Simulation summary

| Crystal | Space group | Theory | Result |
|---|---|---|---|
| tetragonal AlCuHg2S4 | I-4 | r²SCAN | volume of the conventional unit cell (Z = 2) 348.3 Å³; volume per atom 21.77 Å³ |
| tetragonal C2MoSi | P-4m2 | SevenNet-0 (machine-learned potential) | unit cell volume 46.43 Å³; number of atoms in the cell 4 |
| hexagonal Cu2PtSi3 | P63/mmc | r²SCAN | unit cell volume 167.3 Å³; number of formula units Z 2 |
| trigonal Li2Nb2Se3Te | P3m1 | HSE | unit cell volume 151.7 Å³; number of formula units Z 1 |
| Nb6MnTl | Pm-3 | rMS-RPBEl | volume of the conventional unit cell (Z = 1) 139.5 Å³ |
| tetragonal FeHgPt2 | P4/mmm | r²SCAN | unit cell volume 63.80 Å³; number of atoms in the cell 4 |
| monoclinic Cu2Ga2STe3 | C2 | r2SCAN+rVV10 | cell volume V 393.3 Å³; number of formula units Z 2 |
| rhombohedral La2O6PbSn | R-3 | PET-MAD-S 1.6 (machine-learned potential) | cell volume (hexagonal axes) 480.0 Å³; number of atoms in the cell 30; volume per atom 16.00 Å³ |
| NiSbAs | P213 | r²SCAN | unit-cell volume 217.2 Å³; number of formula units Z 4 |
| tetragonal thorium nitride iodide (ThNI) | P4/nmm | r2SCAN+D4 | volume of the unit cell (Z = 2) 158.8 Å³ |
| tetragonal MoTi4 | I4/m | r2SCAN+rVV10 | unit cell volume (Z = 2) 166.6 Å³ |
| Sc3Al2C2PO2 | R-3m | r²SCAN | conventional cell volume (hexagonal axes, Z = 3) 385.5 Å³; volume per atom 12.85 Å³ |
| rhombohedral CsO2Y | R-3m | PET-MAD-S 1.6 (machine-learned potential) | volume of the unit cell (hexagonal axes, 12 atoms) 222.7 Å³ |
| orthorhombic O7Si2SrTi | Cmcm | r²SCAN | volume of the unit cell (Z = 4) 548.2 Å³; volume per atom 12.46 Å³ |
| Ag2HgPbSe2Te2 | Fmm2 | r²SCAN | volume of the unit cell 1019 Å³; number of atoms in the cell 32 |
| pyrochlore bismuth ruthenate | - | DFT-LDA | unit-cell volume (88 atoms) 1041 Å³ |
| W3MoS5Se3 | Pm | rev-vdW-DF2 | unit cell volume 228.3 Å³; number of formula units Z 1 |
| cubic AlMoNiW | F-43m | MACE-MPA-0 (machine-learned potential) | volume of the conventional unit cell (16 atoms) 225.1 Å³ |
| cubic In4S4Sn | Pa-3 | r²SCAN | cell volume 1974 Å³; number of atoms in the cell 72 |
| tetragonal Sc2Te | P4/nmm | GGA-PBEsol | conventional cell volume 147.1 Å³; number of formula units Z 2; volume per atom 24.52 Å³ |
| rhombohedral N2UZr | R-3m | r²SCAN | unit cell volume (hexagonal axes) 160.2 Å³; number of atoms in the cell 12 |
| tetragonal Cl4CuLi3 | I-42m | mBEEF | cell volume V 317.7 Å³; number of formula units Z 2 |
| MgCdPd3Si | R3m | PET-OMat-S (machine-learned potential) | unit cell volume (hexagonal axes, Z = 3) 297.3 Å³ |
| rhombohedral copper gallium sulfide (CuGaS2) | R-3m | PET-OMAD-S (machine-learned potential) | cell volume (hexagonal axes, Z = 3) 227.3 Å³; volume per atom 18.94 Å³ |
| orthorhombic HfSc9Zr2 | Immm | MACE-MPA-0 (machine-learned potential) | conventional cell volume (Z = 2) 567.6 Å³ |
| Na6GaGe2 | C2/m | r2SCAN+rVV10 | unit-cell volume 974.5 Å³; number of atoms in the cell 36 |
| Sr2BaGa | P4mm | r2SCAN+SOC | conventional cell volume (4 atoms) 176.9 Å³; volume per atom 44.24 Å³ |
| orthorhombic Hf2MgO5 | Cmcm | GGA-PBE | cell volume (32 atoms) 430.0 Å³ |
| rhombohedral As5Ba10Br4Cl | R-3m | GGA-PBEsol | unit cell volume (hexagonal axes) 2233 Å³; number of formula units Z 3; volume per atom 37.21 Å³ |
| orthorhombic NbO4V | Cmmm | CHGNet 0.3.0 (machine-learned potential) | unit cell volume (12 atoms) 138.8 Å³ |
| SnSiC2 | R3m | GGA-PBEsol | unit cell volume (hexagonal axes) 156.6 Å³; number of formula units Z 3 |
| tetragonal CaMg2Sb2 | I4/mmm | HSE | unit cell volume (10 atoms) 279.8 Å³; volume per atom 27.98 Å³ |